| crystal | symmetry | case | method | remark | result |
|---|---|---|---|---|---|
| orthorhombic MoO3 (100) with a tetragonal ZrAl3 (101) overlayer | - | - | r2SCAN+rVV10 | this method failed a lab check: work of separation | interface separation energy 2.64 J/m^2 |
| tetragonal Mg4ZrTiFe2Rh8 | I4/mmm | - | DFT-r2SCAN | - | largest local magnetic moment (spin contribution) 3.424 Bohr magnetons |
| orthorhombic NiAu5 | Cmmm | - | DFT-r2SCAN | - | shortest Ni–Au bond length 2.78 angstrom; NN Au–Au separation 2.80 angstrom |
| SrFeN2 | Cmce | +0.75% biaxial strain in the (100) plane | PBEsol+DMFT | - | largest paramagnetic-state d-shell local moment at long times 0.640 Bohr magnetons; max. instantaneous d moment 1.975 Bohr magnetons; quasiparticle mass enhancement 1.616 |
| hexagonal ZrRu6P4 | P-6m2 | 99Ru Mössbauer spectrum | DFT-r2SCAN | - | average isomer shift relative to Ru metal -0.42 mm/s |
| tetragonal YSc2GaO | P4/mmm | - | DFT-r2SCAN | - | O quadrupolar coupling constant CQ (absolute value) 0.380 MHz; highest O NQR frequency 0.114 MHz |
| tetragonal LaAgAl6 | P4/mmm | - | DFT-r2SCAN | - | unscreened plasma frequency 3.77 eV; root mean square (RMS) electron velocity on the Fermi surface 6.54 ×10⁵ m/s; λ × ρ0 24.5 ×10⁻¹⁶ Ω m²; minimum plasma energy ħω_p 3.01 eV; largest principal plasma frequency 4.11 eV; ρλ along the most favorable axis 21.4 ×10⁻¹⁶ Ω m² |
| rhombohedral InGaZnO4 (11-20) with a rhombohedral ZnPdF6 (01-12) overlayer | - | - | r2SCAN+rVV10 | - | interface separation energy 0.753 J/m^2; closest atomic contact across the interface 1.84 angstrom; interface dipole potential 1.42 eV |